First-principles data

r²SCAN predicts that AgRu2P4O14 in P-1, triclinic (at a temperature of 300 K) has a lattice thermal conductivity of a polycrystal with 100 nm grains of 1.9 W/m·K and a volumetric specific heat at constant volume of 2.19 MJ/(m³ K).